First-principles data

When Pm-3m Ni3Ge(110) on Fm-3m Co2MnSn(110) is calculated with r2SCAN+rVV10, the work of separation is 4.09 J/m², the shortest distance across is 2.40 Å and the contact potential is 0.08 eV. We ran GGA-PBEsol on a Bi-on-Cd substitution (BiCd) (site 1 of 2) in Cd4SnSe5 (C2/m, No. 12) (1 out of 12) and found that its density of states within about 0.4 eV of the Fermi level is 0.103 states/eV per atom.